Crystal & Space group & Method & Result \\
\hline
S$_4$At$_2$O$_{15}$ & #1 & r2SCAN+rVV10 & electrons per atom (filled shells, S 3p) 1.3; band centre from the valence band top (filled shells, S 3p) -6.76 eV; electrons per atom (filled shells, At 6p) 3.2; band centre from the valence band top (filled shells, At 6p) -2.98 eV; electrons per atom (filled shells, O 2p) 4.8; band centre from the valence band top (filled shells, O 2p) -3.61 eV \\
LiHgZn$_2$F$_8$ & #65 & r2SCAN meta-GGA & electrons per atom (filled shells, Hg 5d) 9.6; band centre from the valence band top (filled shells, Hg 5d) -4.94 eV; electrons per atom (filled shells, Zn 3d) 9.9; band centre from the valence band top (filled shells, Zn 3d) -3.13 eV; electrons per atom (filled shells, F 2p) 5.7; band centre from the valence band top (filled shells, F 2p) -2.67 eV \\
ThOSe & #129 & r2SCAN meta-GGA & electrons per atom (filled shells, Se 4p) 4.5; band centre from the valence band top (filled shells, Se 4p) -1.99 eV \\
Ag4GaAl2 & P3m1 & r2SCAN meta-GGA & electrons per atom (filled shells, Ag 4d) 9.8; band centre from the Fermi level (filled shells, Ag 4d) -5.47 eV; electrons per atom (filled shells, Ga 4s) 1.3; band centre from the Fermi level (filled shells, Ga 4s) -6.11 eV; electrons per atom (filled shells, Ga 4p) 2.2; band centre from the Fermi level (filled shells, Ga 4p) -4.11 eV \\